Computed values

vdW-DF3-opt2 gives orthorhombic V$_6$Te$_3$Se (#38) (remark: doubtful: it includes the strain energy of another functional's geometry) a ΔE$_{mix}$ vs. I4/mmm V$_3$Te$_2$ and I4/mmm V$_3$Se$_2$ of 3.321 meV atom⁻¹.